Simulation summary

(01-18) rhombohedral Fe8Al3 surface (R-3m, #166) / r²SCAN / specific surface energy: 2.27 J/m^2
hexagonal Mn5Ge3(10-10)/cubic Au(110) / r2SCAN+rVV10 / interfacial work of separation: 2.65 J/m^2 / minimum interfacial distance: 2.55 Å / ΔΦ (Mn5Ge3 relative to Au): -0.209 eV